{"formula": "W2MoCrC3N", "sg": "P1", "xc": "PET-OMat-S (machine-learned potential)", "unit-cell volume [Å³]": 238.7, "number of atoms in the cell": 24, "volume per atom [Å³]": 9.947}
{"formula": "tetragonal Ag2AlPd4Zn", "sg": "#123", "xc": "PET-MAD-S 1.6 (machine-learned potential)", "unit-cell volume (8 atoms) [Å³]": 120.7}
{"formula": "monoclinic Br5NpTl", "sg": "#15", "xc": "r²SCAN+U", "unit-cell volume [Å³]": 1104, "number of atoms in the cell": 28}
{"formula": "orthorhombic FePd3", "sg": "#44", "xc": "r2SCAN", "unit-cell volume (Z = 2) [Å³]": 115.8}
{"formula": "cubic MgOY3", "sg": "#221", "xc": "SCAN+rVV10", "unit-cell volume [Å³]": 111.5, "number of formula units Z": 1, "volume per atom [Å³]": 22.30}
{"formula": "CuInAg", "sg": "P21/m", "xc": "MACE-MPA-0 (machine-learned potential)", "unit-cell volume (Z = 2) [Å³]": 104.7}
{"formula": "monoclinic Cu4MgO3", "sg": "#15", "xc": "r2SCAN", "unit-cell volume [Å³]": 773.8, "number of atoms in the cell": 64}
{"formula": "Ca2CoOsO6", "sg": "I4/m", "xc": "r2SCAN", "unit-cell volume [Å³]": 225.6, "number of formula units Z": 2, "volume per atom [Å³]": 11.28}
{"formula": "rhombohedral CoIrV2", "sg": "#166", "xc": "HSE12s", "remark": "not the ground state; doubtful", "unit-cell volume (hexagonal axes, 12 atoms) [Å³]": 169.0}
{"formula": "tetragonal Ga2Ru", "sg": "#123", "xc": "r2SCAN", "unit-cell volume [Å³]": 48.74, "number of atoms in the cell": 3}
{"formula": "trigonal Pt3Zn2Zr", "sg": "#164", "xc": "r2SCAN", "unit-cell volume (12 atoms) [Å³]": 190.6}
{"formula": "LuHgSeI", "sg": "Cmcm", "xc": "r²SCAN+D4", "unit-cell volume [Å³]": 1112, "number of formula units Z": 8}
{"formula": "cubic CoO6Sr2Ta", "sg": "#225", "xc": "r2SCAN", "unit-cell volume [Å³]": 468.4, "number of formula units Z": 4}
{"formula": "CInZr2 MAX phase", "xc": "r²SCAN0", "unit-cell volume (Z = 2) [Å³]": 145.6}
{"formula": "CsGaOCl2", "sg": "Pbcm", "xc": "HSE06", "unit-cell volume [Å³]": 560.0, "number of formula units Z": 4}
{"formula": "GeI2", "sg": "P-3m1", "xc": "rev-vdW-DF2", "unit-cell volume [Å³]": 324.6, "number of formula units Z": 3, "volume per atom [Å³]": 36.07}
{"formula": "Fe2P", "sg": "P-62m", "xc": "r2SCAN", "unit-cell volume (9 atoms) [Å³]": 98.55}
{"formula": "Ba2RuRhPb2", "sg": "P-4m2", "xc": "BEEF-vdW", "unit-cell volume [Å³]": 185.7, "number of formula units Z": 1, "volume per atom [Å³]": 30.96}
{"formula": "orthorhombic Y7Zn3", "sg": "#38", "xc": "r2SCAN", "unit-cell volume (Z = 2) [Å³]": 534.0}
{"formula": "Ca2NbN3", "sg": "C2/c", "xc": "optB88-vdW", "unit-cell volume (24 atoms) [Å³]": 373.7, "volume per atom [Å³]": 15.57}
{"formula": "orthorhombic Ca23CuO32Sn4", "sg": "#38", "xc": "r²SCANh", "unit-cell volume [Å³]": 1700, "number of formula units Z": 2, "volume per atom [Å³]": 14.17}
{"formula": "orthorhombic GeO8SiTi2", "sg": "#44", "xc": "LAK", "unit-cell volume [Å³]": 231.8, "number of formula units Z": 2}
{"formula": "Ti3GaAl2", "sg": "Cmmm", "xc": "r2SCAN", "unit-cell volume [Å³]": 380.2, "number of atoms in the cell": 24}
{"formula": "Ti3W5", "sg": "Cmmm", "xc": "AM05", "unit-cell volume [Å³]": 245.5, "number of atoms in the cell": 16}
{"formula": "Y5Pd2Cd", "sg": "I4/mcm", "xc": "r2SCAN", "unit-cell volume (Z = 4) [Å³]": 832.3}
{"formula": "BSb", "sg": "P42/mnm", "xc": "r2SCAN", "unit-cell volume (8 atoms) [Å³]": 153.2}
{"formula": "orthorhombic Al3Ru4Ta", "sg": "#65", "xc": "PET-MAD-S 1.6 (machine-learned potential)", "unit-cell volume [Å³]": 445.7, "number of atoms in the cell": 32}
{"formula": "hexagonal AgGa2LiO4", "sg": "#194", "xc": "r2SCAN", "unit-cell volume [Å³]": 165.6, "number of formula units Z": 2, "volume per atom [Å³]": 10.35}
{"formula": "tetragonal hafnium germanate", "sg": "#115", "xc": "PBE", "unit-cell volume [Å³]": 65.10, "number of formula units Z": 1}
{"formula": "pyrite-type NiSe2", "sg": "Pa-3", "xc": "MS2", "unit-cell volume [Å³]": 215.8, "number of atoms in the cell": 12}
{"formula": "rhombohedral B3Na3O9Sc2", "sg": "#167", "xc": "r2SCAN", "unit-cell volume (hexagonal axes) [Å³]": 1276, "number of formula units Z": 6}
{"formula": "monoclinic Hg2Te5Zn3", "sg": "#8", "xc": "r2SCAN", "unit-cell volume [Å³]": 622.0, "number of formula units Z": 2}